Compound  Symmetry  Method  Remark  Result
Fe2Ba2OS2F2  I4/mmm, No. 139  vdW-DF-C09  other calculations of this phase find no net moment  total magnetization per formula unit 7.64 Bohr magnetons
Al2BaTeI6  Cc, No. 9  r²SCAN+rVV10  -  magnetic moment per formula unit 0.00 μB
SnCoO3  R-3, No. 148  DFT (PBEsol)  -  total spin moment per formula unit 0.00 μB
Al2Zr4C5  P-3m1, No. 164  r2SCAN meta-GGA  -  total magnetization per formula unit 0.00 Bohr magnetons